crystal	space group	method	remark	result
trigonal BaSi2	P-3m1	MACE-MPA-0 (machine-learned potential)	-	unit cell volume (Z = 1) 77.06 Å³
UGe3	Pm-3m	rVV10	-	cell volume 77.03 Å³; number of atoms in the cell 4
Ag2HgSn	F-43m	PBE+D3(BJ)	-	unit cell volume 332.6 Å³; number of atoms in the cell 16
DyPtSb	I-4m2	PBEsol	-	volume of the conventional unit cell 140.0 Å³; number of formula units Z 2; volume per atom 23.33 Å³
MgZn(CN2)2	R-3m	HSE06	-	volume of the unit cell (hexagonal axes) 260.2 Å³; number of formula units Z 3
HgPb3STe3	R3m	OFR2	-	unit cell volume (hexagonal axes) 943.1 Å³; number of formula units Z 3; volume per atom 39.30 Å³
NaBiSe2	R-3m	PBE	-	unit-cell volume (hexagonal axes, 12 atoms) 331.7 Å³; volume per atom 27.64 Å³
UOBr2	Cm	r2SCAN+rVV10	-	cell volume (Z = 2) 189.8 Å³; volume per atom 23.73 Å³
bcc Fe	Im-3m	EAM (force field)	-	unit cell volume 23.55 Å³; number of atoms in the cell 2
ScCoP	Pnma	r2SCAN	-	unit cell volume (12 atoms) 164.2 Å³; volume per atom 13.68 Å³
Sc2Sb2SeS5	Pm	HSE06+D3	-	unit cell volume 239.9 Å³; number of atoms in the cell 10
Ba3IrO6	C2/m	MACE-MPA-0 (machine-learned potential)	not the ground state	cell volume V 350.6 Å³; number of formula units Z 2; volume per atom 17.53 Å³